FeBrF2 (C222_1) by r2SCAN+U -> cell volume (Z = 4) 256.0 Å³
ThGeH (Cmcm) by r²SCAN -> cell volume (Z = 4) 207.1 Å³
Y-Fe-Al compound YFe2Al10 (Cmcm) by PBE -> cell volume 812.2 Å³, number of atoms in the cell 52
FeGeS2 (C222) by r2SCAN+rVV10 -> cell volume 3011 Å³, number of atoms in the cell 144, volume per atom 20.91 Å³
tetragonal PbTiO3 (P4mm) by PBEsol -> cell volume 62.93 Å³, number of formula units Z 1
In3Ga2P4As (Imm2) by PBEsol -> cell volume 474.1 Å³, number of formula units Z 2
rock-salt bismuth monoselenide by r²SCAN -> cell volume (Z = 4) 229.8 Å³
Zn2ZrS4 (Pm) by r2SCAN+rVV10 -> cell volume 1468 Å³, number of atoms in the cell 70, volume per atom 20.97 Å³
In7N2P4As (R3m) by PET-OMat-S (machine-learned potential) -> cell volume (hexagonal axes) 997.6 Å³, number of atoms in the cell 42
strontium iodide (SrI2) (R-3) by r2SCAN+rVV10 -> cell volume (hexagonal axes) 2800 Å³, number of atoms in the cell 54
rock-salt potassium iodide by PBEsol -> cell volume 345.2 Å³, number of atoms in the cell 8, volume per atom 43.15 Å³
AlSb (F-43m) by PBEsol -> cell volume 232.9 Å³, number of formula units Z 4